First-principles data

With r2SCAN, we obtain for CaCu3Ga2Ru2O12 (C2/m) a 300 K effective density of valence-band states NV of 3.2e+19 cm⁻³, a ΔE to next VB (same spin) of 0.03 eV and an energy offset to the valence-band maximum of the other spin channel of 0.29 eV.
Calculations on Rb2Cu2CrS4 (P42/mcm) with r2SCAN yield a 300 K effective density of valence-band states NV of 2.1e+19 cm⁻³, a ΔE to next VB (same spin) of 0.00 eV and an energy offset to the valence-band maximum of the other spin channel of 0.54 eV.